Computed values

| compound | space group | functional | result |
|---|---|---|---|
| LiMnSb | F-43m | r2SCAN meta-GGA | volume of the unit cell (12 atoms) 269.3 Å³ |
| scandium copper gold silicide (Sc3CuAu2Si3) | #38 | vdW-DF2 | unit cell volume 329.0 Å³; number of formula units Z 2; volume per atom 18.28 Å³ |
| titanium niobium carbide (TiNbC2) | #123 | DFT (PBE) | cell volume V 42.89 Å³; number of atoms in the cell 4; volume per atom 10.72 Å³ |
| nickel cobalt iron oxide (NiCoFeO4) | #74 | r2SCAN+U | conventional cell volume (Z = 4) 286.7 Å³ |
| Ta2MoSiC4 | #156 | vdW-DF3-opt2 | cell volume (Z = 1) 103.1 Å³ |
| Pb3Be3S2Se4 | #8 | r2SCAN meta-GGA | cell volume (24 atoms) 603.7 Å³ |
| ordered Fe3Ge0.5Si0.5 | #123 | OFR2 | volume of the unit cell 87.44 Å³; number of atoms in the cell 8 |
| lithium copper silicide (Li3Cu4Si2) | #164 | r2SCAN meta-GGA | unit cell volume (9 atoms) 106.4 Å³ |
| Pb2Hg2SeSTe2 | #25 | DFT (PBEsol) | cell volume V 284.4 Å³; number of formula units Z 1; volume per atom 35.54 Å³ |
| NiCu2Al intermetallic | #123 | DFT (PBEsol) | cell volume V 46.17 Å³; number of atoms in the cell 4 |
| Ca3WO6 | P21/c | vdW-DF-cx | volume of the unit cell (20 atoms) 254.8 Å³ |
| Rb2CdSi4S10 | I-4 | r2SCAN+rVV10 | unit cell volume (34 atoms) 948.3 Å³ |
| ZrPtSi2 | Pmc21 | DFT (PBEsol) | conventional cell volume 129.5 Å³; number of formula units Z 2 |
| TiNiCuIn intermetallic | #216 | r2SCAN meta-GGA | cell volume V 229.9 Å³; number of formula units Z 4; volume per atom 14.37 Å³ |
| cesium lead scandium iodide (CsPbScI6) | #149 | r2SCAN+rVV10 | unit cell volume (9 atoms) 440.9 Å³; volume per atom 48.99 Å³ |
| MgMnTeSe | #25 | DFT-LDA | unit-cell volume (Z = 1) 109.0 Å³ |